DFT results

- orthorhombic PbGeSSe (Pmc21): PET-OMAD-S (machine-learned potential) unit-cell volume 188.7 Å³, number of atoms in the cell 8
- pyrochlore Sc2Si2O7: PBEsol unit-cell volume (Z = 8) 802.2 Å³, volume per atom 9.116 Å³
- trigonal Cd3Zn3Se5Te (P3m1): r2SCAN unit-cell volume (Z = 1) 320.7 Å³
- orthorhombic SrO2 (Immm): MACE-MPA-0 (machine-learned potential) unit-cell volume 94.16 Å³, number of atoms in the cell 6, volume per atom 15.69 Å³
- monoclinic Al4B4N7As (Pm): r²SCAN+rVV10 unit-cell volume 195.8 Å³, number of atoms in the cell 16
- Zr2SnSb3 (P-4m2): r2SCAN unit-cell volume (6 atoms) 145.3 Å³
- monoclinic Hf2ZrSnS8 (C2/m): r²SCAN+rVV10 unit-cell volume (Z = 2) 547.4 Å³, volume per atom 22.81 Å³
- trigonal Ti2PtSe2Te4 (P3m1): rev-vdW-DF2 unit-cell volume (Z = 1) 226.2 Å³, volume per atom 25.14 Å³
- monoclinic HfTiS2Se2 (Pm): rev-vdW-DF2 unit-cell volume (6 atoms) 131.6 Å³, volume per atom 21.93 Å³
- rhombohedral GaF3: r2SCAN unit-cell volume (hexagonal axes, Z = 6) 276.7 Å³
- Cs2SnBr5Cl (I4mm): PET-OMat-S (machine-learned potential) unit-cell volume 703.7 Å³, number of atoms in the cell 18
- tetragonal Sc2MgAg (P4mm): r2SCAN unit-cell volume (4 atoms) 85.80 Å³, volume per atom 21.45 Å³
- rhombohedral Ga2PAs (R-3m): LDA unit-cell volume (hexagonal axes, 24 atoms) 514.8 Å³, volume per atom 21.45 Å³
- hexagonal LiY3S3Te2 (P-62m): MACE-MPA-0 (machine-learned potential) unit-cell volume (Z = 1) 353.2 Å³, volume per atom 39.25 Å³
- monoclinic SrRuO3 (Cm): r2SCAN unit-cell volume 382.8 Å³, number of formula units Z 6
- cubic SrPtGe (P213): r2SCAN unit-cell volume 290.9 Å³, number of atoms in the cell 12, volume per atom 24.24 Å³
- Tl3FBr2 (Immm): LDA unit-cell volume (12 atoms) 332.8 Å³
- half-Heusler TiNiSb: MACE-MPA-0 (machine-learned potential) unit-cell volume 207.0 Å³, number of formula units Z 4
- rhombohedral CdTe (R3m): SevenNet-0+D3(BJ) (machine-learned potential) unit-cell volume (hexagonal axes) 1252 Å³, number of atoms in the cell 36, volume per atom 34.78 Å³
- tetragonal LaCuOS (P4/nmm): PBEsol unit-cell volume 129.9 Å³, number of atoms in the cell 8
- hexagonal NiPd (P-6m2): r2SCAN unit-cell volume (Z = 1) 26.12 Å³
- tetragonal TiNbRh2 (P4/mmm): r2SCAN unit-cell volume (Z = 1) 60.80 Å³, volume per atom 15.20 Å³
- CuPt-ordered InGaSb2 (R3m): r2SCAN unit-cell volume (hexagonal axes) 384.7 Å³, number of formula units Z 3
- TiRh2Li (P4/mmm): HSEsol unit-cell volume 51.69 Å³, number of atoms in the cell 4